Task: estimate the r²SCAN+U result for Ti7O13 [P-1].
Answer: net spin moment 0.05 μ_B/atom

Task: estimate the EAM (force field) result for Pt8Ni [I4/mmm].
Answer: atomic volume 14.5 Å³ per atom

Q: What does rVV10 give for L10 NbIr?
A: The effective isotropic shear modulus μ is 103 GPa, the isotropic modulus of elasticity E is 271 GPa, the orientation-averaged Poisson's ratio is 0.319, the second-order elastic constant C<sub>11</sub> is 416 GPa, the second-order elastic constant C<sub>12</sub> is 131 GPa and the second-order elastic constant C<sub>13</sub> is 183 GPa.
Experimentally, NbIr (P4/mmm) has a Young's modulus of 268 GPa (L1_0).

Task: estimate the r²SCAN+rVV10 result for C<sub>11</sub>H<sub>12</sub>O<sub>2</sub> [P-1, #2].
Answer: conduction-band effective mass at 6° from [1−1−1] 1.7 m_e and conduction-band effective mass at 13° from [1−11] 6.9 m_e

Q: What does r²SCAN+U give for FeScTeO6 [P42nm]?
A: The largest spin magnetic moment in an atom-centered sphere is 4.05 μ_B and the total energy of the lowest non-AM ordering minus that of the lowest AM ordering is -8.5 meV per magnetic atom.

Task: estimate the HSE06 result for Ba2LaTaO6 [I4/m].
Answer: calculated band-gap energy 5.12 eV

Task: estimate the r²SCAN+rVV10 result for PtAl<sub>2</sub>Br<sub>8</sub> [C2/m, #12].
Answer: convex hull distance ΔE<sub>hull</sub> 33 meV/atom, E<sub>coh</sub> 3.27 eV atom⁻¹, density 4.28 g/cc and heat of formation with spin-orbit effects included -0.942 eV atom⁻¹

Task: estimate the RPBE result for FeB-type ThSi.
Answer: ΔH<sub>f</sub> -0.69 eV atom⁻¹
When it is measured, the formation enthalpy is -126 kJ/mol (298 K).

Task: estimate the r2SCAN result for Er<sub>2</sub>Ti<sub>3</sub>Si<sub>4</sub> [P4<sub>1</sub>2<sub>1</sub>2, #92].
Answer: magnetic moment at the erbium sites with 4f moments omitted 0.04 μ_B

Q: What does r²SCAN + SOC give for LiGa(NH<sub>2</sub>)<sub>4</sub> [P2<sub>1</sub>/c, #14]?
A: The spin splitting ΔE<sub>VB</sub> is 0.00 meV, the α (VB spin splitting) is 0.00 eV Å, the conduction-band spin splitting is 0.00 meV and the CB spin-splitting coefficient α is 0.00 eV Å.

Q: What does r2SCAN give for the (112) surface of ErPd5As [P4/mmm]?
A: The work function Φ is 4.47 eV.

Q: What does r2SCAN give for BaMg6In4 [P-6m2]?
A: The plasma frequency is 3.72 eV, the Fermi-surface rms average of v<sub>F</sub> is 6.91 ×10⁵ m/s, the ρ<sub>0λ</sub> product is 25.5 ×10⁻¹⁶ Ω m², the ħω_p,min is 3.52 eV, the max. plasma freq. is 4.10 eV and the product of resistivity and electron mean free path along the most favourable axis is 20.9 ×10⁻¹⁶ Ω m².

Q: What does r²SCAN with HSE06 band edges give for the point defect Cl<sub>O</sub> in Ba<sub>2</sub>Hf<sub>3</sub>O<sub>8</sub> [C2/m, #12] (4i, frac. coords. 0.4 0 0.53, growth conditions minimizing the defect's E<sub>form</sub>) (remark: further charges may be stable)?
A: The charge-state +1 formation energy (E<sub>F</sub> at the VB maximum) is -3.25 eV, the charge-state 0 formation energy (E<sub>F</sub> at the VB maximum) is 1.65 eV and the charge-state -1 formation energy (E<sub>F</sub> at the VB maximum) is 7.91 eV.

Task: estimate the r2SCAN result for Sr2Cu3Ga5 [Ibam].
Answer: electric field gradient V<sub>zz</sub> at Sr 2.21 ×10²¹ V/m², strontium electric field gradient (EFG) asymmetry parameter 0.12, magnitude of the Sr quadrupole coupling constant 16.3 MHz and highest pure quadrupole resonance frequency of strontium 2.72 MHz

Q: What does PBEsol give for CoCu [Pm-3m, #221]?
A: The atomic volume is 10.9 Å³ per atom.

Q: What does MACE-MPA-0 (machine-learned potential) give for MgMnCuPt [F-43m] (remark: not the ground state)?
A: The second-order elastic constant C<sub>11</sub> is 113.9 GPa, the second-order elastic constant C<sub>12</sub> is 118.3 GPa and the second-order elastic constant C<sub>44</sub> is 82.67 GPa.